{"compound": "orthorhombic Mg₂BaTe₃", "space_group": "Cmcm", "method": "r²SCAN+rVV10", "calculated band gap [eV]": 1.83}
{"compound": "rhombohedral PbCa₃Sr₃S₈", "space_group": "R3̄m", "method": "DFT-HSE06", "calculated band gap [eV]": 1.05}
{"compound": "tetragonal Cd₁₂Ge₁₇B₈O₅₈", "space_group": "P4̄", "system": "on the r2SCAN structure", "method": "r²SCANh", "calculated band gap [eV]": 3.57, "measured": "Cd12Ge17B8O58 (phase not stated): band gap 4.27 eV (powder)"}
{"compound": "rhombohedral BiLi₂SbO₆", "space_group": "R3", "method": "DFT-HSE06", "calculated band gap [eV]": 3.30}
{"compound": "monoclinic Al₂PSb", "space_group": "Cm", "method": "OFR2", "calculated band gap [eV]": 0.94}
{"compound": "monoclinic VC₂O₆", "space_group": "C2/c", "method": "DFT-HSE06", "calculated band gap [eV]": 2.42}
{"compound": "monoclinic MnMgGe₂O₆", "space_group": "P2₁/c", "method": "DFT-HSE06", "calculated band gap [eV]": 2.79}
{"compound": "tetragonal In₄Rh₅Mo", "space_group": "P4/mmm", "method": "DFT-r2SCAN", "calculated band gap [eV]": 0.00}
{"compound": "orthorhombic SnGaKSe₄", "space_group": "I222", "method": "DFT-r2SCAN", "calculated band gap [eV]": 2.08, "measured": "SnGaKSe4 (β, monoclinic): band gap 1.73 eV (composition K0.996Ga1.038Sn0.963Se4)"}
{"compound": "orthorhombic Sc₆S₂OSe₆", "space_group": "Imm2", "method": "GW (G₀W₀@r²SCAN)", "calculated band gap [eV]": 4.17}
{"compound": "rhombohedral GaIn₃O₆", "space_group": "R3̄", "method": "DFT-HSE06", "calculated band gap [eV]": 3.00}
{"compound": "CaNiSiN", "space_group": "P4/nmm", "method": "DFT-r2SCAN", "calculated band gap [eV]": 0.00}
{"compound": "In4GaP5", "space_group": "I-4", "method": "DFT-HSE06", "calculated band gap [eV]": 1.59, "measured": "Ga0.2In0.8P (alloy, F-43m): band gap 1.54 eV (single crystal, 300 K, direct, absorption)"}
{"compound": "trigonal Au₂Pt₃", "space_group": "P3̄m1", "method": "AM05", "calculated band gap [eV]": 0.00}
{"compound": "monoclinic NpRb₃Cs₂S₆", "space_group": "C2/m", "method": "r²SCAN+rVV10", "calculated band gap [eV]": 0.57}
{"compound": "trigonal Pt₂VS₆", "space_group": "P3̄m1", "system": "at 8 GPa", "method": "HSE12s", "calculated band gap [eV]": 0.00}
{"compound": "VMnRuPt", "space_group": "Pmmm", "method": "DFT-r2SCAN", "calculated band gap [eV]": 0.00}
{"compound": "Ti(PO3NH3)(PO4)", "space_group": "P3", "method": "DFT-HSE06", "calculated band gap [eV]": 4.88}
{"compound": "rhombohedral IrLa₆O₁₂", "space_group": "R3̄", "method": "DFT-r2SCAN", "calculated band gap [eV]": 1.16}
{"compound": "monoclinic Zr₃Se₂SH₃Cl₃", "space_group": "Cm", "method": "DFT (LDA)", "calculated band gap [eV]": 1.81}
{"compound": "monoclinic V₅CaO₇", "space_group": "P2₁/m", "method": "DFT-HSE06", "calculated band gap [eV]": 1.13}
{"compound": "In3GaAs3Bi", "space_group": "Cm", "method": "DFT (LDA)", "calculated band gap [eV]": 0.00}
{"compound": "monoclinic Pa₂LiK₃S₆", "space_group": "C2/m", "method": "DFT-HSE06", "calculated band gap [eV]": 2.21}
{"compound": "Y2TeS2", "space_group": "Immm", "method": "DFT-HSE06", "calculated band gap [eV]": 2.57}